{"formula": "Nb2SbO7F", "sg": "Cmmm", "xc": "TASK", "m_e* [m_e]": 0.35}
{"formula": "tantalum vanadium sulfide TaV2S6", "sg": "P2_1/m", "xc": "r2SCAN+rVV10", "theoretical electronic band gap [eV]": 0.00}
{"formula": "bismuth tantalum oxide BiTa3O9", "sg": "P2_1/m", "case": "n-type conduction", "xc": "HSE06 with spin–orbit coupling", "maximum power factor divided by relaxation time at 300 K [×10¹⁰ W/(m K² s)]": 10, "maximum power factor divided by relaxation time at 600 K [×10¹⁰ W/(m K² s)]": 12, "maximum power factor divided by relaxation time at 900 K [×10¹⁰ W/(m K² s)]": 13}
{"formula": "sodium tin selenide Na4SnSe4", "sg": "P-42_1c", "xc": "DFT-HSE06", "theoretical minimum direct energy gap [eV]": 2.47, "bandgap calculated with spin–orbit coupling (SOC) [eV]": 2.43, "theoretical minimum vertical band gap in the presence of SOC [eV]": 2.43, "measured": "Na4SnSe4 (tetragonal): band gap 2.17 eV (single crystal)"}
{"formula": "NiCu2 intermetallic", "sg": "P-3m1", "xc": "DFT-r2SCAN", "logarithmic volume derivative of the magnetic moment": 3.97, "bulk modulus (K) [GPa]": 182}
{"formula": "barium gold iodide BaAuI6", "sg": "P-1", "xc": "r2SCAN+rVV10", "shortest Au–I bond length [Å]": 2.65, "d_NN(I–I) [Å]": 3.24, "shortest Ba–I bond length [Å]": 3.59}
{"formula": "CoNiSi4", "sg": "P4/mmm", "case": "dilute P solute", "xc": "DFT-r2SCAN", "remark": "it replaces Si", "ΔH_soln (at solute saturation) [eV]": 0.56, "solute misfit volume [Å³ per solute atom]": -0.4}
{"formula": "wakefieldite (yttrium vanadate)", "case": "O(1s) photoemission peak", "xc": "DFT-HSE06", "binding energy relative to the valence band maximum [eV]": 526.43}
{"formula": "double perovskite Sr2CoOsO6", "sg": "I4/m", "xc": "DFT-HSE06", "net magnetization [μB/atom]": 0.50}
{"formula": "AuAg2Bi4", "sg": "C2/m", "case": "on the lattice of AuAg2Sn4", "xc": "DFT-PBEsol", "mean nearest-neighbour distance [Å]": 2.833, "d_avg (Bi site to first-shell neighbours) [Å]": 2.977}
{"formula": "yttrium silver germanide YAgGe", "sg": "F-43m", "case": "at T = 300 K", "xc": "DFT-r2SCAN", "third-order force as a percentage of the second-order force for classical thermal displacements": 16, "four-phonon percentage of the total scattering rate of heat-carrying phonons": 12, "off-diagonal contribution to lattice thermal conductivity in percent": 2}
{"formula": "cesium mercury manganese chloride Cs2HgMnCl6", "sg": "Fm-3m", "xc": "r2SCAN+U+rVV10", "electron DOS effective mass [m_e]": 0.31, "effective density of states in the conduction band at 300 K [per cm³]": 4.3e+18, "separation between the lowest conduction band and the next one of the same spin [eV]": 1.41, "valence-band hole effective mass [m_e]": 0.59, "hole DOS effective mass [m_e]": 1.4, "effective density of states for holes at T = 300 K [per cm³]": 4e+19}